At the r2SCAN+rVV10 level, Mg3Se2S(010) (Cc) (Mg2SeS-terminated, with Mg2Se2 beneath) shows a tensile surface stress averaged over directions of 0.0 N/m.
According to DFT (r2SCAN), Ni5Zn2Al(101) (I4/mmm) (terminated by a half-occupied layer of Ni, with Ni and Zn beneath) has a tensile surface stress averaged over directions of 1.6 N/m.
According to DFT (r2SCAN), the (112) surface of La2Pt3CuSi4 (P-4m2) (ending in PtSi over La2PtCuSi2) has a tensile surface stress averaged over directions of 1.0 N/m.
According to DFT (r2SCAN), LiTaO2(10-12) (P6_3/mmc) (O-terminated, with Ta beneath) has a tensile surface stress averaged over directions of 2.0 N/m.
According to DFT (r2SCAN), 2H-zinc monosulfide(10-10) (ZnS-terminated, with ZnS beneath) has a tensile surface stress averaged over directions of 0.1 N/m.
According to DFT (r2SCAN), the (100) surface of BaHfN2 (P4/nmm) (ending in BaHfN2 over BaHfN2) has a tensile surface stress averaged over directions of 1.5 N/m.
At the DFT (r2SCAN) level, E-phase TiNiSi(001) (Ni-terminated, with Si beneath) shows a tensile surface stress averaged over directions of 1.7 N/m.
According to DFT (r2SCAN), C40 niobium disilicide(10-10) (P6_222) (terminated by a half-occupied layer of Nb, with 2 Si beneath) has a tensile surface stress averaged over directions of 0.5 N/m.
At the DFT (r2SCAN) level, the (111) surface of UIn3 (Pm-3m) (ending in UIn3 over UIn3) shows a tensile surface stress averaged over directions of 0.8 N/m.
According to r2SCAN+rVV10, Ca5Ga2Sb6(010) (Pbam) (terminated by a half-occupied layer of Ca, with Ca and Sb beneath) has a tensile surface stress averaged over directions of 0.4 N/m.
According to DFT (r2SCAN), the (31-4) surface of Ce5C6Br3 (C2/m) (ending in 2 Ce over CeC6Br3) has a tensile surface stress averaged over directions of 0.6 N/m.
At the DFT (r2SCAN) level, Ni5Pt3(221) (Cmmm) (Ni5Pt3-terminated, with Ni5Pt3 beneath) shows a tensile surface stress averaged over directions of 2.3 N/m.
According to DFT (r2SCAN), Zr3AsN(001) (Cmcm) (terminated by a half-occupied layer of ZrAs, with Zr beneath) has a tensile surface stress averaged over directions of 1.9 N/m.
At the DFT (r2SCAN) level, the (110) surface of HoAuPb (F-43m) (ending in HoAuPb over HoAuPb) shows a tensile surface stress averaged over directions of 1.4 N/m.
According to DFT (r2SCAN), MgPtAl(001) (Pnma) (Mg-terminated, with Pt beneath) has a tensile surface stress averaged over directions of 0.0 N/m.
At the r2SCAN+rVV10 level, Ba2SrSnSe4(111) (P2/m) (Ba2SrSnSe4-terminated, with Ba2SrSnSe4 beneath) shows a tensile surface stress averaged over directions of 0.3 N/m.
According to r2SCAN+U, the (100) surface of Nb9WO25 (C2) (ending in O over Nb, O (out of NbO), half a plane of O, Nb (out of NbO), O, O and O) has a tensile surface stress averaged over directions of 2.1 N/m.
At the DFT (r2SCAN) level, β-elemental tin(101) (I4_1/amd) (Sn-terminated, with Sn beneath) shows a tensile surface stress averaged over directions of -0.3 N/m.
At the DFT (r2SCAN) level, L10 MnGa(100) (P4/mmm) (terminated by a half-occupied layer of Mn, with Ga beneath) shows a tensile surface stress averaged over directions of 0.9 N/m.
At the DFT (r2SCAN) level, Fe3Ge4(31-2) (C2/m) (Ge-terminated, with Fe beneath) shows a tensile surface stress averaged over directions of 0.2 N/m.
At the r2SCAN+rVV10 level, La5Si2Bi2(100) (Cmce) (Bi-terminated, with 2 La beneath) shows a tensile surface stress averaged over directions of 0.4 N/m.
At the DFT (r2SCAN) level, CaV4O6(010) (Cmcm) (terminated by 2 O, with O beneath) shows a tensile surface stress averaged over directions of 1.0 N/m.
At the DFT (r2SCAN) level, the (100) surface of HfSn (P213) (ending in HfSn over HfSn) shows a tensile surface stress averaged over directions of 0.6 N/m.
According to r2SCAN+rVV10, the (100) facet of indium(I) fluoride (InF) (P4/nmm) (InF-terminated, with InF beneath) has a tensile surface stress averaged over directions of 0.2 N/m.
According to r2SCAN+U, Cs2K4Fe2O5(11-1) (C2/m) (Cs-terminated, with K beneath) has a tensile surface stress averaged over directions of 0.5 N/m.
At the r2SCAN+rVV10 level, the (001) facet of dipotassium sodium citrate (C6H5K2NaO7) (P-1) (H-terminated, with O beneath) shows a tensile surface stress averaged over directions of 0.2 N/m.
According to DFT (r2SCAN), pyrite ferrous disulfide(110) (Pa-3) (S-terminated, with Fe2S2 beneath) has a tensile surface stress averaged over directions of 0.1 N/m.
According to DFT (r2SCAN), C49 hafnium disilicide(001) (terminated by a half-occupied layer of HfSi2, with HfSi2 beneath) has a tensile surface stress averaged over directions of 1.7 N/m.
At the DFT (r2SCAN) level, the (10-10) surface of Hf2InC MAX phase (P63/mmc) (ending in In (out of Hf2In) over 2 Hf (out of Hf2In) and 2 C) shows a tensile surface stress averaged over directions of 1.6 N/m.
According to DFT (r2SCAN), LaNi(110) (Cmcm) (La-terminated, with Ni beneath) has a tensile surface stress averaged over directions of 1.3 N/m.
At the DFT (r2SCAN) level, HfTi5C5(001) (C2/m) (terminated by a half-occupied layer of Ti, with TiC beneath) shows a tensile surface stress averaged over directions of 0.5 N/m.
At the DFT (r2SCAN) level, SrIr(010) (Cmcm) (Sr-terminated, with Ir beneath) shows a tensile surface stress averaged over directions of 1.4 N/m.